First-principles data

hexagonal indium aluminum oxide (InAlO3) [P6_3mc]
functional: r²SCAN
unit cell volume: 217.4 Å³
number of atoms in the cell: 20
volume per atom: 10.87 Å³

rhombohedral In2Al5P4As3 [R3m]
functional: PBEsol
unit cell volume (hexagonal axes, Z = 3): 957.8 Å³

hexagonal Zr2CSb [P6_3/mmc]
functional: HISS
unit cell volume: 141.3 Å³
number of formula units Z: 2

monoclinic ordered W0.5Mo0.5N [Cc]
functional: MACE-MPA-0 (machine-learned potential)
remark: doubtful
unit cell volume (32 atoms): 317.7 Å³

tetragonal Co4CuAl3 intermetallic [P4mm]
functional: PET-OMat-S (machine-learned potential)
unit cell volume (8 atoms): 97.41 Å³
volume per atom: 12.18 Å³

trigonal Tl6GeI10 [P-31c]
functional: r²SCAN+rVV10
unit cell volume: 1247 Å³
number of atoms in the cell: 34
volume per atom: 36.67 Å³

trigonal Cs6O2Te [P-31m]
functional: r²SCAN+rVV10
unit cell volume (9 atoms): 369.8 Å³
volume per atom: 41.09 Å³

cubic Hf2IrCu intermetallic [Fm-3m]
functional: PET-OMat-S (machine-learned potential)
unit cell volume: 277.0 Å³
number of formula units Z: 4